Simulation summary

We ran WC on PbMgKCs in Amm2, orthorhombic and found that its formation energy per atom is -0.21 eV/atom. When CrPoO2 in R-3m, rhombohedral is calculated with r2SCAN+U, the formation energy per atom is -1.38 eV/atom. We ran r2SCAN+U+rVV10 on BaMnCl5 in Cc and found that its formation energy per atom is -1.97 eV/atom. We ran r2SCAN+rVV10 on Yb2La2Te5 in Pmc2_1, orthorhombic and found that its formation energy per atom is -1.85 eV/atom.